{"formula": "ZrGeTe3", "sg": "Pnma", "xc": "r²SCAN+rVV10", "hydrostatic bulk modulus [GPa]": 20.3}
{"formula": "V7Co", "sg": "I4/mmm", "xc": "r2SCAN", "hydrostatic bulk modulus [GPa]": 167}